We ran PET-OMAD-S (machine-learned potential) on zincblende ZnS ((001) biaxial strain, ε = -3%) and found that its strain-induced change in total energy is 10.40 meV atom⁻¹ and its ⟨σ$_{∥}$⟩ (tension positive) is -2.965 GPa.